Simulation summary

Task: estimate the TM result for cubic SnIrMnTi (No. 216).
Answer: unit cell volume (Z = 4) 236.1 Å³

Q: What does r²SCAN give for trigonal SnSiC (No. 164)?
A: The cell volume V (Z = 2) is 107.2 Å³.

Q: What does r2SCAN+U give for MoO3-II?
A: The cell volume (8 atoms) is 103.8 Å³ and the volume per atom is 12.97 Å³.

Q: What does GGA-PBE give for rhombohedral MoNaO2 (No. 166)?
A: The unit cell volume (hexagonal axes) is 126.5 Å³ and the number of formula units Z is 3.

Task: estimate the r2SCAN+U result for Tl3MnO4 (P63).
Answer: unit cell volume (16 atoms) 335.4 Å³

Task: estimate the PBE+D3 result for monoclinic ordered Ba0.5Ca0.5Mg2P2 (No. 10).
Answer: volume of the unit cell (10 atoms) 231.0 Å³

Q: What does GGA-PBEsol give for orthorhombic ordered Mg0.75Cd0.25O (No. 47)?
A: The cell volume V (8 atoms) is 83.45 Å³.

Task: estimate the r²SCAN result for monoclinic BaCO3 (No. 11).
Answer: cell volume 156.9 Å³, number of atoms in the cell 10 and volume per atom 15.69 Å³

Q: What does PET-MAD-S 1.6 (machine-learned potential) give for orthorhombic In5AgY6 (No. 65)?
A: The unit cell volume (24 atoms) is 627.5 Å³.

Task: estimate the r²SCAN result for ZrPtGe (F-43m).
Answer: cell volume (Z = 4) 234.9 Å³

Q: What does r²SCAN give for tetragonal Al4Ir5Zr (No. 123)?
A: The unit cell volume (10 atoms) is 142.3 Å³.

Task: estimate the GGA-PBEsol result for FeB-type HfSi.
Answer: unit cell volume 133.4 Å³ and number of atoms in the cell 8

Q: What does r²SCAN give for orthorhombic Mg5Ti3 (No. 47)?
A: The unit-cell volume is 160.7 Å³ and the number of atoms in the cell is 8.

Q: What does r2SCAN+rVV10 give for trigonal AlB3N2As2 (No. 156)?
A: The volume of the conventional unit cell is 100.9 Å³ and the number of formula units Z is 1.

Q: What does r²SCAN give for CuBe3GaTe5 (P1)?
A: The volume of the conventional unit cell is 244.0 Å³ and the number of formula units Z is 1.

Task: estimate the r²SCAN result for orthorhombic AlGaPtSc (No. 36).
Answer: conventional cell volume 272.6 Å³ and number of atoms in the cell 16